Simulation summary

When Sb_Si substitutional impurity at the CoSi2(111)∥Si(111) interface, type-B orientation (0.65×10¹⁴ per cm²) is calculated with r2SCAN (remark: an idealized interface; this method failed its lab check), the electron barrier change due to interface doping, ΦBn(doped) − ΦBn(clean) is -0.13 eV.

We ran r2SCAN on W in place of Ti at the interface of TiSi(001) on Si(111) (1.95×10¹⁴ per cm²) (remark: an idealized interface; this method failed its lab check) and found that its electron barrier change due to interface doping, ΦBn(doped) − ΦBn(clean) is -0.11 eV.

We ran r2SCAN on Au(001)/InP(001) interface with S on the P site (1.43×10¹⁴ per cm²) (remark: a lone dopant may differ; an idealized interface; this method failed its lab check on Si and Ge) and found that its electron barrier change due to interface doping, ΦBn(doped) − ΦBn(clean) is -0.30 eV.